First-principles data

[HSE06] RbTa3O6(SeO3)2 (P-3m1): theoretical E_gap = 4.18 eV
[HSE06] HgTl2Te (R-3m): theoretical E_gap = 0.34 eV
[r2SCAN] CaIrSi2 (Cmcm, #63): theoretical E_gap = 0.00 eV
[HSE06] SrMnRhGe2(100) (I-4m2, #119), 4.1 Å slab: theoretical E_gap = 0.00 eV
[GW (G0W0@r2SCAN)] Y3Al5O12 garnet: theoretical E_gap = 7.42 eV [experiment: optical gap = 6.2 eV (garnet, approximate, ultraviolet absorption)]
[r2SCAN+rVV10] Ca4BiAsBr2 (P2/m): theoretical E_gap = 1.04 eV
[PBEsol] CsKAg2ZrS4 (P2), +1.2% biaxial strain in the (010) plane: theoretical E_gap = 1.89 eV
[r2SCAN+D3(BJ)] LaAu2ZnGa (I-4m2, #119), in the unit cell of SrAu2ZnGa: theoretical E_gap = 0.00 eV